Computed values

r2SCAN+rVV10 run on monolayer ZrS₂ contacted by Cr(110) (remark: the sheet didn't stay whole) finished: unrelaxed W_sep = 3.02 J/m2, monolayer–substrate separation = 1.81 Å, contact work function = 4.92 eV, ΔE_vac on adding the sheet = 0.161 eV
PBEsol+DMFT at 600 K run on Rh₄SnV₃O₁₆ in No. 25, double counting: following, bands: pbesol, kelvin: 600 finished: magnetic-ion character at the poorer band edge in DMFT, set to 0 if gapless or if a wide band determines the gap = 18 %
r²SCAN run on La₃PdGa₃Ge₂ in No. 189 finished: bulk modulus = 73 GPa
HSE06 run on CrP₂Se₆ in No. 146 finished: calculated energy gap for one spin direction = 2.65 eV